| Compound | Space group | Method | Result |
|---|---|---|---|
| CuFeO3 | Pnma | r2SCAN+U | G 27 GPa; Young's modulus E 67 GPa |
| Cs2ZrBr5Cl | I4mm | r2SCAN+rVV10 | magnitude of CQ(Zr) 8.39 MHz; highest nuclear quadrupole resonance frequency of zirconium 2.52 MHz; main component Vzz of the EFG tensor at Cl 4.36 ×10²¹ V/m²; quadrupole asymmetry parameter for chlorine 0.00; magnitude of CQ(Cl) 8.62 MHz; highest nuclear quadrupole resonance frequency of chlorine 4.31 MHz |
| KCeCuTe4 | P4/nmm | r2SCAN+rVV10 | d(log moment)/d(log volume) 0.19; bulk modulus of elasticity 33.4 GPa |
| AlNS2Cl4 | Pnma | r2SCAN+rVV10 shifted to the HSE06 gap | calculated absorption threshold measured from the band-gap energy 0.09 eV; energy at which direct absorption first reaches 10 per micrometre 3.19 eV; absorption coefficient at 589 nm from direct transitions 0.00 per μm; photovoltaic efficiency limit of a 0.5 μm film from direct optical transitions 3.4 % |